orthorhombic iodine chloride (Pnma) by r²SCAN+D4 -> cell volume 264.7 Å³, number of atoms in the cell 8
monoclinic Sr3TcO6 (P2_1/c) by r²SCAN -> cell volume (Z = 2) 291.6 Å³
tetragonal CuHg2GaS4 (I-4) by r²SCAN -> volume of the unit cell 351.7 Å³, number of atoms in the cell 16, volume per atom 21.98 Å³
monoclinic Ti3Se4 (C2/m) by MACE-MPA-0 (machine-learned potential) -> unit-cell volume (Z = 2) 279.1 Å³
hexagonal NaSrSb (P-62m) by GGA-PBE -> unit cell volume (9 atoms) 291.2 Å³, volume per atom 32.35 Å³
Y3Sn5Bi2 (Cmmm) by r²SCAN+rVV10 -> unit cell volume 537.2 Å³, number of formula units Z 2, volume per atom 26.86 Å³
cubic CsSrCl3 (Pm-3m) by r²SCAN+rVV10 -> unit cell volume 177.8 Å³, number of formula units Z 1
anatase-type zirconium oxide by GGA-PBE -> unit cell volume 174.9 Å³, number of formula units Z 4, volume per atom 14.57 Å³
Heusler Pd2ZrIn by PET-OMATPES (a learned potential that was trained on r²SCAN), at its own relaxed structure and not DFT's -> volume of the unit cell 285.8 Å³, number of formula units Z 4
monoclinic AlWO4 (C2/m) by r²SCAN+U -> conventional cell volume (Z = 4) 237.8 Å³
rhombohedral La2PbHfO6 (R-3) by PET-MAD-S 1.6 (machine-learned potential) -> unit cell volume (hexagonal axes) 484.2 Å³, number of formula units Z 3
trigonal PbMgS2 (P3m1) by r²SCAN+rVV10 -> cell volume 111.1 Å³, number of formula units Z 1
rhombohedral VWCP (R3m) by RPBE -> unit cell volume (hexagonal axes, Z = 3) 148.6 Å³, volume per atom 12.39 Å³
2H-SnS2 (P-3m1) by r²SCAN+D3(BJ) -> unit cell volume (3 atoms) 68.91 Å³
tetragonal La2CdTe4 (I-42d) by GGA-PBE -> unit-cell volume 912.4 Å³, number of formula units Z 4, volume per atom 32.59 Å³
tetragonal LuCuSb2 (P4/nmm) by SG4 -> unit cell volume 168.8 Å³, number of formula units Z 2, volume per atom 21.10 Å³